DFT results

When Ba$_3$Si$_2$As$_4$ (C2/c) is calculated with r2SCAN with spin–orbit coupling (remark: The undoped crystal's own electrons and holes change the coefficient by 10 μV/K or more up to 10¹⁹ per cm³ at 900 K, and the second set's often at heavier doping and lower temperature too. Those values hang on the gap, and on giving electrons and holes the same relaxation time. r2SCAN usually makes a gap too narrow. HSE06 gives these bands a gap of 1.32 eV), the S$_{undoped}$(600 K) is -608 μV/K and the S$_{undoped}$(900 K) is -460 μV/K.
We ran MACE-MPA-0 (machine-learned potential) on Fe$_2$AsCl (R3m) (remark: without LO-TO splitting) and found that its highest phonon wavenumber at q = 0 (without LO–TO splitting) is 254 cm^-1.